First-principles data

rubidium barium magnesium fluoride (RbBa2Mg2F9) [R3m, #160]
functional: r²SCAN
E_form: -3.87 eV atom⁻¹

F-43m GaAs(110) deposited on Fd-3m La2Hf2O7(110)
functional: r²SCAN+rVV10 with HSE06 band edges
barrier height for holes going from the film to the substrate: 3.38 eV
barrier height for electrons going from the substrate to the film: -1.22 eV

Pr2(C2O4)3·6H2O [P-1]
functional: r²SCAN+rVV10
praseodymium 5d occupation number per atom: 1.1
VBM-referenced center of mass of the occupied Pr 5d partial DOS: -3.99 eV
hydrogen 1s occupation number per atom: 0.4
VBM-referenced center of mass of the occupied H 1s partial DOS: -7.08 eV
carbon 2p occupation number per atom: 1.9
VBM-referenced center of mass of the occupied C 2p partial DOS: -6.43 eV

Au3 S2 Te2 V1 [Cmm2, #35]
functional: r²SCAN
mean atomic volume: 27.3 Å³/atom

Y2Be2GeO7 [P-421m]
functional: r²SCAN
linear strain along a (%) per 1% increase in volume: 0.32
percent change in lattice parameter c per 1% change in volume: 0.37

As4 Fe3 O16 Zn3 [P21/c, #14]
functional: r²SCAN+U
minimum As–O interatomic distance: 1.66 Å
minimum Zn–O interatomic distance: 1.88 Å
minimum Fe–O interatomic distance: 2.01 Å

Cs6WP4 [P63mc]
functional: r²SCAN+rVV10
mean net atomic charge of Cs from Bader analysis: 0.71 e
mean net atomic charge of W from Bader analysis: 1.13 e
mean net atomic charge of P from Bader analysis: -1.34 e

barium strontium cobalt oxide (Ba3SrCo4O12) [Pmm2, #25]
functional: HSE06
calculated energy band gap: 2.80 eV

Cr1 Ge1 Rb1 Se3 [P21/m, #11]
functional: r²SCAN+rVV10
calculated energy band gap: 0.76 eV

CuNi8F24 [P1]
functional: r²SCAN
elastic shear modulus: 42 GPa
Young's modulus: 102 GPa

BiNbO4 [I41/a]
functional: r²SCAN
electric field gradient V_zz at Bi: -0.35 ×10²¹ V/m²
η_Q(Bi): 0.00
Bi quadrupolar coupling constant C_Q (absolute value): 3.55 MHz
highest nuclear quadrupole resonance frequency of bismuth: 0.592 MHz
electric field gradient V_zz at Nb: 7.92 ×10²¹ V/m²
η_Q(Nb): 0.00

potassium manganese chromium telluride (KMn2Cr3Te8) [C2/m, #12]
functional: r²SCAN+rVV10
electric field gradient V_zz at K: 1.06 ×10²¹ V/m²
η_Q(K): 0.40
K quadrupolar coupling constant C_Q (absolute value): 1.54 MHz
highest nuclear quadrupole resonance frequency of potassium: 0.792 MHz
electric field gradient V_zz at Mn: -1.38 ×10²¹ V/m²
η_Q(Mn): 0.38

iron titanium ruthenium oxide (FeTiRuO6) [P-31c, #163]
functional: HSE06
max. abs. magnetic moment per Fe atom (within atomic spheres): 4.05 μB
max. abs. magnetic moment per Ru atom (within atomic spheres): 1.55 μB

zirconium selenide (ZrSe2) [R-3m, #166]
functional: rev-vdW-DF2
mean atomic volume: 25.6 Å³/atom

Li2CeCmMo4O16 [P-4, #81]
functional: r²SCAN+U
calculated energy band gap: 0.81 eV

nickel gallium boride (Ni10Ga6B) [P-31m, #162]
functional: r²SCAN
lightness (L*): 74
color coordinate a*: 1
yellowness (b*): 7
metric chroma C*_ab: 7

B1 O4 Sc1 Sr1 [Pnma, #62]
functional: G0W0 with spin-orbit coupling
calculated energy band gap: 7.18 eV

glassy germanium-silicon-tellurium-selenium (12 at.% Ge, 21 at.% Si, 38 at.% Te and 29 at.% Se)
functional: r²SCAN+rVV10
remark: a learned potential made the glass; this method failed its lab check; its conductivities tend to be low
harmonic (Allen-Feldman) thermal conductivity at 600 K: 0.120 W/(m K)

barium strontium antimonide (Ba8SrSb6) [R-3, #148], T = 300 K
functional: r²SCAN+rVV10
κ_ph ∥ a: 1.0 W/(m K)
lattice thermal conductivity along the b axis: 1.0 W/(m K)
c-axis phonon thermal conductivity k_ph: 0.92 W/(m K)

Mn-Pd compound MnPd4 [I4/m, #87]
functional: PET-OMat-S (machine-learned potential)
remark: not the ground state
E_form: -0.19 eV atom⁻¹

ZnxMg1−xS (x = 0.375)/AlP1−xSbx (x = 0.1875), strained to Ge (110)
functional: HSE06 with spin–orbit coupling
barrier height for holes going from the first layer to the second layer: -1.868 eV
calculated energy gap of the first layer: 3.757 eV
calculated energy gap of the second layer: 1.595 eV

cesium titanium tantalum sulfide (CsTiTa2S6) [P63/mcm, #193]
functional: r²SCAN
net spin moment: 0.00 Bohr magnetons per atom

strontium zinc fluoride (Sr4Zn3F14) [P-62m, #189], free holes
functional: r²SCAN with spin–orbit coupling
remark: The holes are so heavy that they may hop rather than move in bands, which the calculation assumes
(PF/τ)_max (300 K): 8.4 ×10¹⁰ W/(m K² s)
(PF/τ)_max (600 K): 10 ×10¹⁰ W/(m K² s)
(PF/τ)_max (900 K): 10 ×10¹⁰ W/(m K² s)

CaPt2As2 [P4/nmm]
functional: r²SCAN
E_form: -0.78 eV atom⁻¹